First-principles data

Formula & Symmetry & Functional & Result \\
\hline
monoclinic intermetallic Pd4AgAu3 & P2/m & DFT (r2SCAN) & N(EF) including spin-orbit coupling 0.55 per eV per atom \\
orthorhombic intermetallic Ga5Sn & Immm & DFT (r2SCAN) & N(EF) including spin-orbit coupling 0.46 per eV per atom \\
hexagonal intermetallic Hf6CoBi2 & P-62m & DFT (r2SCAN) & N(EF) including spin-orbit coupling 0.56 per eV per atom \\
SrAu6Si & R-3m & DFT (r2SCAN) & N(EF) including spin-orbit coupling 0.40 per eV per atom \\
orthorhombic intermetallic MnRhPtGa & Pmmm & DFT (r2SCAN) & N(EF) including spin-orbit coupling 0.29 per eV per atom \\
orthorhombic cesium palladium plutonium sulfide (CsPdPu2S4) & Cmcm & DFT (r2SCAN) & N(EF) including spin-orbit coupling 0.78 per eV per atom \\
hP16-WB3 & - & DFT (r2SCAN) & N(EF) including spin-orbit coupling 0.06 per eV per atom; E_coh with spin-orbit coupling 6.83 eV per atom \\
tetragonal intermetallic Rh2AuSn2 & P4/mbm & DFT (r2SCAN) & N(EF) including spin-orbit coupling 0.50 per eV per atom \\
trigonal Y2CuSiI2 & P3m1 & r2SCAN+rVV10 & N(EF) including spin-orbit coupling 0.47 per eV per atom \\
rhombohedral intermetallic Sc3Ir4In & R-3m & DFT (r2SCAN) & N(EF) including spin-orbit coupling 0.03 per eV per atom \\
monoclinic SbTeSe3 & P2_1/m & r2SCAN+rVV10 & N(EF) including spin-orbit coupling 0.08 per eV per atom \\
monoclinic cobalt palladium antimonide (Co3PdSb8) & P2/m & DFT (r2SCAN) & N(EF) including spin-orbit coupling 0.26 per eV per atom \\